Simulation summary

Q: What does r2SCAN meta-GGA give for orthorhombic Pt5Pd (#65)?
A: The D(EF) with spin-orbit interaction is 1.16 per eV per atom.

Task: estimate the r2SCAN meta-GGA result for Sc2Ta3Ge4 (P21/c).
Answer: D(EF) with spin-orbit interaction 0.38 per eV per atom

Task: estimate the r2SCAN meta-GGA result for orthorhombic Al2PtSc (#63).
Answer: D(EF) with spin-orbit interaction 0.39 per eV per atom and cohesive energy Ec including the spin-orbit interaction 5.13 eV per atom

Task: estimate the r2SCAN meta-GGA result for Nb3PtC (Cmcm).
Answer: D(EF) with spin-orbit interaction 0.70 per eV per atom and cohesive energy Ec including the spin-orbit interaction 6.96 eV per atom

Q: What does r2SCAN meta-GGA give for monoclinic Ni7Hf3P4 (#12)?
A: The D(EF) with spin-orbit interaction is 0.40 per eV per atom and the cohesive energy Ec including the spin-orbit interaction is 5.47 eV per atom.

Q: What does r2SCAN meta-GGA give for tetragonal ZnAu6Mn2 (#136)?
A: The D(EF) with spin-orbit interaction is 0.27 per eV per atom.

Q: What does r2SCAN meta-GGA give for NbSn5 (Pmma)?
A: The D(EF) with spin-orbit interaction is 0.45 per eV per atom.

Task: estimate the r2SCAN meta-GGA result for hexagonal Sn3ZnZr5 (#193).
Answer: D(EF) with spin-orbit interaction 0.67 per eV per atom

Task: estimate the r2SCAN meta-GGA result for hexagonal AuPd6Sb (#187).
Answer: D(EF) with spin-orbit interaction 0.48 per eV per atom

Task: estimate the r2SCAN meta-GGA result for monoclinic GaIn3Pt2Ca2 (#8).
Answer: D(EF) with spin-orbit interaction 0.39 per eV per atom

Task: estimate the r2SCAN meta-GGA result for cubic PdBiF6 (#225).
Answer: D(EF) with spin-orbit interaction 0.21 per eV per atom

Q: What does r2SCAN+rVV10 give for monoclinic ordered Hg0.5Cd0.5Se (#8)?
A: The D(EF) with spin-orbit interaction is 0.008 per eV per atom.

Q: What does r2SCAN meta-GGA give for FeSi-type SnRh?
A: The D(EF) with spin-orbit interaction is 0.22 per eV per atom.

Q: What does r2SCAN meta-GGA give for tetragonal ordered Hf0.5Ti0.5Ga (#109)?
A: The D(EF) with spin-orbit interaction is 0.36 per eV per atom.

Q: What does r2SCAN meta-GGA give for tetragonal PtMn2Ta (#123)?
A: The D(EF) with spin-orbit interaction is 0.48 per eV per atom and the cohesive energy Ec including the spin-orbit interaction is 5.16 eV per atom.

Q: What does r2SCAN meta-GGA give for Ni3PtSi4 (Pm)?
A: The D(EF) with spin-orbit interaction is 0.27 per eV per atom and the cohesive energy Ec including the spin-orbit interaction is 5.20 eV per atom.

Q: What does r2SCAN meta-GGA give for monoclinic ZnAuBa (#12)?
A: The D(EF) with spin-orbit interaction is 0.63 per eV per atom.

Task: estimate the r2SCAN meta-GGA result for tetragonal In3Pt4YSr2 (#115).
Answer: D(EF) with spin-orbit interaction 0.53 per eV per atom

Task: estimate the r2SCAN meta-GGA result for AgAu8Ge2 (C2/m).
Answer: D(EF) with spin-orbit interaction 0.31 per eV per atom

Task: estimate the r2SCAN meta-GGA result for orthorhombic Al8Zn3Ir2 (#65).
Answer: D(EF) with spin-orbit interaction 0.33 per eV per atom and cohesive energy Ec including the spin-orbit interaction 3.93 eV per atom

Q: What does r2SCAN meta-GGA give for Ca2CuAu4Ge3 (P-4m2)?
A: The D(EF) with spin-orbit interaction is 0.34 per eV per atom.

Q: What does r2SCAN+rVV10 give for SnIrS3 (P21/m)?
A: The D(EF) with spin-orbit interaction is 0.29 per eV per atom.

Q: What does r2SCAN meta-GGA give for FeAuAl2 (P4/mmm)?
A: The D(EF) with spin-orbit interaction is 0.39 per eV per atom.

Task: estimate the r2SCAN meta-GGA result for hexagonal GaIrMn (#189).
Answer: D(EF) with spin-orbit interaction 0.44 per eV per atom